Q: What does r2SCAN, quasi-harmonic to first order, at constant pressure, with the electrons' part, if any give for CsB4O6 in R-3?
A: The heat capacity at constant pressure at 300 K by r2SCAN is 152 J/(mol K).

Q: What does PBEsol+DMFT give for Nb2Fe2In in P4/mbm, #127?
A: The electronic heat capacity coefficient γ is 15.275 mJ/(mol K²).

Task: estimate the PBEsol+DMFT result for La2Mn4Al3GaC2 in I4mm.
Answer: electronic heat capacity coefficient γ 126.8 mJ/(mol K²)

Q: What does r2SCAN meta-GGA give for SrCa2SnO in P4/mmm, #123?
A: The energy above hull is 29 meV/atom, the cohesive energy is 4.16 eV/atom, the states at Fermi level is 0.005 per eV per atom, the unenhanced Sommerfeld coefficient is 0.060 mJ/(mol K²), the density is 4.18 g/cm³ and the formation energy with spin-orbit coupling is -1.745 eV/atom.

Q: What does r2SCAN meta-GGA give for HfZnGa2 in P4/mmm?
A: The energy above hull is 0.0 meV/atom, the cohesive energy is 3.80 eV/atom, the states at Fermi level is 0.23 per eV per atom, the unenhanced Sommerfeld coefficient is 2.20 mJ/(mol K²), the density is 9.84 g/cm³ and the formation energy with spin-orbit coupling is -0.420 eV/atom.

Task: estimate the PBEsol+DMFT result for VW3 in P4/mmm, #123.
Answer: electronic heat capacity coefficient γ 3.852 mJ/(mol K²)

Q: What does r2SCAN meta-GGA give for Ca2AuAl3 in P63/mmc, #194?
A: The energy above hull is 10 meV/atom, the cohesive energy is 3.61 eV/atom, the states at Fermi level is 0.29 per eV per atom, the unenhanced Sommerfeld coefficient is 4.02 mJ/(mol K²), the density is 4.84 g/cm³ and the formation energy with spin-orbit coupling is -0.561 eV/atom.

Q: What does r2SCAN meta-GGA give for BaTa2O6 in C2/m, #12?
A: The isochoric heat capacity (50 K) is 38.7 J/(mol K), the isochoric heat capacity (100 K) is 84.6 J/(mol K), the isochoric heat capacity (200 K) is 141.3 J/(mol K), the isochoric heat capacity (298 K) is 171.9 J/(mol K), the isochoric heat capacity (600 K) is 207.0 J/(mol K) and the isochoric heat capacity (1000 K) is 217.8 J/(mol K).